Simulation summary

[LDA] InSiS3 (P-31m), sheet, 1 layer: computed lowest direct band-gap energy E_dir = 2.034 eV
[r2SCAN+U] monoclinic Cs3Ag2PuCl8 (C2/m, No. 12): electric field gradient V_zz at Ag = -11.2 ×10²¹ V/m², EFG asymmetry (Ag) = 0.15
[r2SCAN+rVV10] triclinic CaSb3 (P-1, No. 2): per-atom electron population of the occupied Sb(5s) states = 1.8, Sb 5s-band center vs. E_F (occupied states) = -9.10 eV, per-atom electron population of the occupied Sb(5p) states = 3.6, Sb 5p-band center vs. E_F (occupied states) = -2.63 eV
[AM05] trigonal Cs2BiF6 (P-3m1, No. 164): volume per atom = 21 Å3/atom
[r²SCAN] monoclinic Sr3(SeO3)2I2 (C2, No. 5): ⟨V_Bader⟩(Sr) = 17.9 Å^3, ⟨V_Bader⟩(Se) = 17.3 Å^3, ⟨V_Bader⟩(I) = 48.3 Å^3, ⟨V_Bader⟩(O) = 15.8 Å^3
[r²SCAN] monoclinic Sc6GeSe3S2 (C2/m, No. 12): magnitude of C_Q(S) = 0.092 MHz, highest-frequency S NQR line = 0.046 MHz
[r2SCAN+rVV10] amorphous Al46Si38Hf16 oxide (remark: a learned potential made the glass): harmonic c_V at 100 K = 0.191 J g⁻¹ K⁻¹, harmonic c_V at 150 K = 0.307 J g⁻¹ K⁻¹, harmonic c_V at 200 K = 0.405 J g⁻¹ K⁻¹, harmonic c_V at 250 K = 0.486 J g⁻¹ K⁻¹, harmonic c_V at 300 K = 0.551 J g⁻¹ K⁻¹, harmonic c_V at 400 K = 0.644 J g⁻¹ K⁻¹
[r2SCAN+rVV10] monoclinic zirconium tetraiodide (C2/c, No. 15): elastic constant C46 = 0.1 GPa
[DD-r2SCANH] monoclinic SrBiBS4 (C2/m, No. 12), under biaxial strain of +2.4% in the (100) plane, other dimensions fixed: computed lowest direct band-gap energy E_dir = 3.252 eV
[r2SCAN+rVV10] orthorhombic Mg4Te3S(010) (Pmn21, No. 31), terminated by Mg over Te, from the bulk band edges: surface electron affinity χ = 3.1 eV
[r²SCAN] hexagonal iron(III) iodate (P63, No. 173), temp. 600 K: a-axis lattice thermal conductivity of a single 100 nm grain = 0.95 W/(m K), intragrain lattice thermal conductivity along b for a grain size of 100 nm = 0.95 W/(m K), κ_L along c in a single 100 nm grain = 0.77 W/(m K)
[r²SCAN] orthorhombic GaAl5 (Cmmm, No. 65): elastic constant C11 = 127 GPa, elastic constant C12 = 68.7 GPa, elastic constant C13 = 66.7 GPa, elastic constant C22 = 124 GPa, elastic constant C23 = 72.6 GPa, elastic constant C33 = 116 GPa
[r²SCAN] cubic erbium trihydride: minimum erbium–hydrogen bond distance d_min = 2.19 Å, nearest-neighbour H–H distance = 2.19 Å
[Boltzmann equation in the hybrid HSE06] gamma-silicon nitride (Fd-3m, No. 227): coherence (tunnelling) conductivity normalised to total κ_L at 300 K (HSE06 + BTE) = 1.22 %, ratio of maximum to minimum directional lattice thermal conductivity at 300 K from the Boltzmann transport equation with HSE06 = 1.00, lowest directional lattice thermal conductivity at 300 K from the Boltzmann transport equation with HSE06 = 135.34 W/(m K), phonon ⟨Γ/ω⟩ at 300 K (HSE06, BTE) = 0.28 %, directionally averaged HSE06 κ_L at 300 K = 135.34 W/(m K) [lab value: Si3N4 (phase not stated): thermal conductivity 20 W/(m K) (ceramic, 293 K, 97% dense)]
[LDA] MgTlO6I (P312): m_e* = 0.21 m_0
[r2SCAN+rVV10] triclinic C11H13NO3S (P-1, No. 2): volume per atom = 9 Å3/atom
[HSE] In3CrO6 (R-3): computed direct band gap = 3.06 eV
[r²SCAN] monoclinic Ce2MgN2Se2 (C2/m, No. 12): energy above the hull (EAH) = 20 meV per atom, E_coh per atom = 5.23 eV atom⁻¹, ρ = 6.14 g cm⁻³
[r²SCAN] dizirconium silicide/silicon(110) Schottky junction, with segregated Ir: interfacial energy = 0.16 J m-2
[optB86b-vdW] WAlO4 (Cmmm): D(E) averaged from about 0.2 eV below to about 0.2 eV above E_F = 0.207 states/eV per atom
[r2SCAN + spin-orbit coupling] SiTe (Cmc21) (remark: The undoped crystal's own electrons and holes change the coefficient by 10 μV/K or more up to 10¹⁸ per cm³ at 600 K and up to 10¹⁹ at 900 K, and the second set's often at heavier doping and lower temperature too. Those values, of which some even have their sign reversed, hang on the gap, and on giving electrons and holes the same relaxation time. r2SCAN usually makes a gap too narrow. HSE06 gives these bands a gap of 0.91 eV): undoped thermopower at 300 K with ∇T along c = -236 μV K⁻¹, undoped thermopower at 600 K with ∇T along c = -160 μV K⁻¹, undoped thermopower at 900 K with ∇T along c = -120 μV K⁻¹
[PBEsol+DMFT] Ba2CoZnN (P4/mmm): largest long-lived d-shell local moment in the paramagnetic state = 0.668 μB, maximum equal-time d-shell moment = 1.652 μB, mass enhancement m*/m = 1.616
[HSE] tetragonal LiAgSc2Se4 (I-4, No. 82): enthalpy of formation = -1.4 eV atom⁻¹
[r²SCAN] tetragonal MnRh4Al5 (P4/mmm, No. 123): volume scaling exponent of the magnetic moment = 1.79, K = 174 GPa